First-principles data

PET-OMAD-S (machine-learned potential) run on tetragonal Mg₂Ti₂Zr (I4/mmm, #139) (remark: doubtful: it relaxed to a cell whose proportions differ from the given one's by over 8%) finished: unit cell volume = 197.2 Å³, number of formula units Z = 2
PBE run on trigonal WMoN₂ (P3m1, #156) finished: unit cell volume = 47.54 Å³, number of formula units Z = 1
r2SCAN+rVV10 run on trirutile Ta₂VO₆ (remark: not the ground state) finished: unit cell volume (Z = 2) = 205.9 Å³
PBEsol run on Sc3Se2S2 (C2/m) finished: unit cell volume = 285.0 Å³, number of atoms in the cell = 14, volume per atom = 20.36 Å³
HSE06 run on tetragonal AuAlTe₂ (I-42d, #122) finished: unit cell volume = 479.7 Å³, number of formula units Z = 4, volume per atom = 29.98 Å³
r2SCAN run on orthorhombic LaRu₂Al₁₀ (Cmcm, #63) finished: unit cell volume = 859.6 Å³, number of atoms in the cell = 52
PBEsol run on V6ZnHgN (I4/mmm) finished: unit cell volume = 456.3 Å³, number of atoms in the cell = 36
r2SCAN run on tetragonal CuAlSnGeN₄ (I-4, #82) finished: unit cell volume (Z = 2) = 189.8 Å³